DFT results

* 2H-LiNbS₂: r2SCAN energy above hull 0.0 meV/atom, cohesive energy 4.98 eV/atom, density 4.29 g/cm³
* TlCuCl₂F [I4/mcm, no. 140]: r2SCAN energy above hull 9 meV/atom, cohesive energy 3.15 eV/atom, density 5.63 g/cm³, formation energy with spin-orbit coupling -1.219 eV/atom
* ZnNiP₂O₇ [P-1, no. 2]: r²SCAN+U energy above hull 13 meV/atom, density 4.24 g/cm³
* C₁₆H₁₂N₄O₄Zn [C2/c, no. 15]: r²SCAN+rVV10 energy above hull 222 meV/atom, cohesive energy 5.20 eV/atom, density 1.77 g/cm³
* Na₃CuTi₂S₆ [C2/m, no. 12]: r2SCAN energy above hull 57 meV/atom, cohesive energy 4.17 eV/atom, density 3.18 g/cm³
* MgTi14O25 [C2/c]: r²SCAN+U energy above hull 3 meV/atom, density 3.87 g/cm³
* LaAgSnSe₃ [Cmcm, no. 63]: r²SCAN+rVV10 energy above hull 126 meV/atom, cohesive energy 4.24 eV/atom, density 6.33 g/cm³, formation energy with spin-orbit coupling -1.070 eV/atom
* C₁₂H₁₂Cl₄N₂O₂Pu [P-1, no. 2]: r²SCAN+rVV10 energy above hull 230 meV/atom, cohesive energy 4.87 eV/atom, density 2.49 g/cm³, formation energy with spin-orbit coupling -0.491 eV/atom
* LiSrLuS₃ [C2/m, no. 12]: r2SCAN energy above hull 9 meV/atom, cohesive energy 4.97 eV/atom, density 4.63 g/cm³
* CaGa2O4 [Pbcm]: r2SCAN energy above hull 77 meV/atom, cohesive energy 5.11 eV/atom, density 4.91 g/cm³
* Cs₂Ag₂MnCl₆ [C2/m, no. 12]: r²SCAN+U+rVV10 energy above hull 57 meV/atom, density 3.98 g/cm³
* Tl₂CuF₄ [I4/mmm, no. 139]: r²SCAN+U energy above hull 7 meV/atom, density 7.69 g/cm³, formation energy with spin-orbit coupling -1.872 eV/atom
* BiS₂ [P2₁, no. 4]: r²SCAN+rVV10 energy above hull 22 meV/atom, cohesive energy 3.26 eV/atom, density 6.31 g/cm³, formation energy with spin-orbit coupling -0.256 eV/atom
* IrV₃O₉ [C2/c, no. 15]: r²SCAN+U energy above hull 17 meV/atom, density 4.07 g/cm³, formation energy with spin-orbit coupling -2.037 eV/atom
* FeSn₃(PO₄)₆ [R3, no. 146]: r²SCAN+U energy above hull 102 meV/atom, density 3.45 g/cm³, formation energy with spin-orbit coupling -2.092 eV/atom
* Ba₂AuScO₆ [R-3m, no. 166]: r2SCAN energy above hull 21 meV/atom, cohesive energy 5.15 eV/atom, density 7.04 g/cm³, formation energy with spin-orbit coupling -2.315 eV/atom